DFT results

Q: What does HSE give for post-perovskite MgGeO3 (Cmcm)?
A: The cell volume is 181.1 Å³, the number of atoms in the cell is 20 and the volume per atom is 9.056 Å³.

Task: estimate the r²SCAN result for Au2Pt2IrRu2 (Pnma).
Answer: cell volume (Z = 4) 426.7 Å³ and volume per atom 15.24 Å³